DFT results

| Compound | Space group | Functional | Remark | Result |
|---|---|---|---|---|
| Ca6Sn2NF | Fm-3m, No. 225 | r2SCAN+SOC | - | volume of the unit cell (Z = 4) 935.0 Å³ |
| V5Cr6Al | Immm | r2SCAN | - | volume of the conventional unit cell 317.0 Å³; number of atoms in the cell 24; volume per atom 13.21 Å³ |
| WSeO6 | P4mm, No. 99 | PBEsol | - | volume of the conventional unit cell (8 atoms) 103.7 Å³ |
| MgHgS2 | Pmc21, No. 26 | PBEsol | - | cell volume 191.0 Å³; number of formula units Z 2 |
| Si-I | - | PBE | - | unit cell volume (8 atoms) 163.6 Å³ |
| Sn4SSeTe2 | Pm, No. 6 | r2SCAN | - | unit cell volume 244.0 Å³; number of formula units Z 1 |
| BeZnSe2 | R3m, No. 160 | r2SCAN | - | volume of the conventional unit cell (hexagonal axes) 239.0 Å³; number of formula units Z 3; volume per atom 19.92 Å³ |
| CaLaMn4Ge4 | P4/mmm, No. 123 | HSE06 | doubtful | unit cell volume (Z = 1) 204.7 Å³ |
| cubic Ca2Si | - | PBE | - | volume of the unit cell 369.0 Å³; number of atoms in the cell 12 |
| La4Co3Ga16 | P4/mmm, No. 123 | r2SCAN | - | cell volume (23 atoms) 432.4 Å³ |
| Cu2AlBSe4 | I-4, No. 82 | r2SCAN | - | unit cell volume 307.2 Å³; number of atoms in the cell 16 |
| Cs4Sn3PbF12 | Im-3m, No. 229 | SevenNet-0 (machine-learned potential) | - | volume of the conventional unit cell 900.4 Å³; number of atoms in the cell 40 |
| CdFe4V2O12 | R3m, No. 160 | HSE06 | - | unit-cell volume (hexagonal axes) 693.1 Å³; number of formula units Z 3; volume per atom 12.16 Å³ |
| ZrNiAs2 | I-42d, No. 122 | r2SCAN | - | volume of the unit cell 277.4 Å³; number of formula units Z 4; volume per atom 17.34 Å³ |
| ordered Hf0.5Zr0.5W2 | F-43m, No. 216 | LDA | - | unit cell volume 423.0 Å³; number of atoms in the cell 24 |
| UBr2Cl | Cmcm, No. 63 | r2SCAN+rVV10 | - | unit cell volume 461.8 Å³; number of atoms in the cell 16 |